Calculated properties

crystal, theory, remark, result
Sn(100) on SiO2(110) (rutile structure), r2SCAN+rVV10 with HSE06 band edges, -, electron barrier 3.31 eV
film of Mo(110) on X1 oxyorthosilicate-type La2SiO5(−101), r2SCAN+rVV10 with HSE06 band edges, -, electron barrier 2.17 eV
TaNi2/AlGaN2(10-10) interface, r2SCAN with HSE06 band edges, this method failed its lab check, electron barrier 1.70 eV; hole barrier 2.48 eV
hexagonal La(0001)/ZnSnF6(01-12), r2SCAN+rVV10 with HSE06 band edges, this method failed a lab check: a barrier's change between two metals on one substrate, electron barrier 0.164 eV; hole barrier 6.16 eV
"Sr5Si3/Si(100) interface, with B segregation", r2SCAN with HSE06 band edges, this method failed its lab check, electron barrier 0.63 eV; hole barrier 0.49 eV
Nd(0001)/ZnO(0001)A, r2SCAN+rVV10 with HSE06 band edges, this method failed a lab check: a barrier's change between two metals on one substrate; 4f levels left out, electron barrier 0.306 eV; hole barrier 2.22 eV
"PdSi/Si(111) interface, with In segregation", r2SCAN with HSE06 band edges, this method failed its lab check, electron barrier 0.71 eV; hole barrier 0.41 eV
amorphous Hf0.7Mg0.3O1.7 on 4H-SiC, r2SCAN with hybrid band edges, a learned potential made the glass; this method failed a lab check: barrier for electrons, electron barrier 0.881 eV
"P63/mmc Tb(0001) on R-3m Ba3Nb2O8(01-15), fit 2", r2SCAN+rVV10 with HSE06 band edges, this method failed a lab check: a barrier's change between two metals on one substrate; 4f levels left out, electron barrier 1.06 eV; hole barrier 5.13 eV
amorphous Si0.8Al0.2O1.63N0.18 on Si, r2SCAN with hybrid band edges, a learned potential made the glass; this method failed its lab check, electron barrier 2.473 eV; hole barrier 4.635 eV
Zr3Si2/ZnTe(001) interface, r2SCAN with HSE06 band edges, this method failed its lab check, electron barrier 0.96 eV; hole barrier 1.00 eV
HfGe/Si(111) interface, r2SCAN with HSE06 band edges, -, electron barrier 0.0401 eV; hole barrier 1.08 eV